compound & space group & case & method & remark & result \\
\hline
ScNi2Sn & P63/mmc & 119Sn Mössbauer spectrum & DFT-r2SCAN & - & Sn Mössbauer isomer shift with respect to CaSnO$_{3}$ or SnO$_{2}$ 1.34 mm/s; quadrupolar splitting for Sn 0.96 mm/s; electric field gradient V$_{zz}$ at Sn -11.6 ×10²¹ V/m²; Sn-site field-gradient asymmetry parameter 0.00 \\
trigonal HRbSbSc & P3m1 & - & DFT-HSE06 & - & calculated VBM–CBM gap 2.5 eV \\
trigonal CInVZr & P-3m1 & - & PET-OMAD-S (machine-learned potential) & - & frequency of the lowest Γ-point optical mode (negative values denote imaginary frequencies) 64.11 cm^-1 \\
orthorhombic AsPSiZn & I2$_{1}$2$_{1}$2$_{1}$ & - & DFT-r2SCAN & - & ρ$_{calc}$ 4.11 g/cm^3; ΔE vs. competing phases 8 meV atom⁻¹; cohesive energy (E$_{coh}$) 3.43 eV per atom \\
tetragonal Ga$_{5}$IrMg & P4/mmm & - & DFT-r2SCAN & - & position of the reflectivity dip 690 nm; reflectivity at the dip wavelength 60 % \\
amorphous SiO$_{2}$/largely crystalline HfO$_{2}$ with a layer of Nd-P oxide containing 50% Nd and 50% P & - & - & DFT-r2SCAN & a learned potential made the glass & ΔVt -0.519 V; added thickness 3.255 Å; excess energy per cation over the crystalline oxide -0.881 eV \\
monoclinic Bi$_{7}$H$_{2}$Ta & C2/m & - & DFT-PBEsol & - & magnetization M 0.0 μB/atom \\
tetragonal AlAu$_{2}$Mg & P4/mmm & - & DFT-HSE06 & - & calculated VBM–CBM gap 0.0 eV \\